| Crystal | Symmetry | System | Theory | Result | experiment |
|---|---|---|---|---|---|
| hexagonal Al5 Mo1(0001) surface | P6322, no. 182 | - | DFT-r2SCAN | surface energy per unit area 1.7 J/m2 | - |
| Ba2Pd6SnGe | C2/m | - | DFT-r2SCAN | R at λ = 450 nm 54 %; R at λ = 550 nm 50 %; R at λ = 633 nm 49 %; R at λ = 650 nm 49 % | - |
| tetragonal Pd1 Pt2 Rh1 | P4/mmm, no. 123 | - | DFT-r2SCAN | Js 0.42 T; spin polarization ratio at the Fermi level 11 % | - |
| triclinic Bi17 O33 W3 | P1, no. 1 | - | r²SCAN+U | elastic stiffness C24 -2.1 GPa; elastic stiffness C25 9.7 GPa; elastic stiffness C26 -0.7 GPa; elastic stiffness C34 -2.7 GPa; elastic stiffness C35 1.9 GPa; elastic stiffness C36 1.0 GPa | - |
| tetragonal Cr1 Ge1 O6 Sn1 | P42nm, no. 102 | - | r²SCAN+U | m*_DOS (electrons) 7.3 m_0; effective DOS Nc (T = 300 K) 4.9e+20 per cm³; energy separation to the next conduction band of the same spin 0.00 eV; spin splitting between the conduction band edges 1.87 eV; mh* 2.7 m_0; effective hole mass for density of states calculations 2.4 m_0 | - |
| C40 TaSi2 | P6422 | - | DFT-r2SCAN | formation energy -0.5 eV/atom | formation enthalpy = -27.9 kcal/mol (298 K) |
| tetragonal Ca1 Co4 Ge4 La1 | P4/mmm, no. 123 | - | DFT-r2SCAN | electronic DOS in a window of about ±0.2 eV centered on the Fermi energy 0.600 states/eV per atom | - |
| monoclinic Ag2 Rh1 Sc8 | C2/m, no. 12 | - | DFT-r2SCAN | volume 22 Å³ per atom | - |
| wurtzite GaN | P63mc, no. 186 | (Al(Ga)–C(N)) defect complex | DFT-r2SCAN | Eb (Al(Ga)× + C(N)× ⇌ (Al(Ga)-C(N))×, energy cost of separating the pair) -0.25 eV; Eb (Al(Ga)× + C(N)′ ⇌ (Al(Ga)-C(N))′, energy cost of separating the pair) -0.27 eV | - |
| SiP | P-3m1 | -0.5% biaxial strain in the (0001) plane | rev-vdW-DF2 | min. optical phonon freq. at Γ (imag. as negative) 106.6 cm⁻¹; mean phonon thermal conductivity κph at a temperature of 300 K 59.52 W/(m K); lattice thermal conductivity perpendicular to the c axis at 300 K 87.09 W/(m K); lattice thermal conductivity parallel to c (300 K) 4.359 W/(m K); lattice thermal conductivity (κxx + κyy + κzz)/3 at 300 K with one isotope per element 60.94 W/(m K) | - |
| AgBiSF2 | Cmcm | (100) surface, 3.8 Å film | HISS+SOC | calculated direct band gap 4.242 eV | - |
| Ga2AlN3 | P3m1 | - | DFT-r2SCAN | lattice parameter a 3.154 Å; lattice parameter c 7.727 Å; ρ 5.202 g cm⁻³; mean nearest-neighbour distance 1.917 Å; minimum distance from Ga to its nearest neighbors 1.939 Å; maximum first-shell bond length around gallium 1.964 Å | - |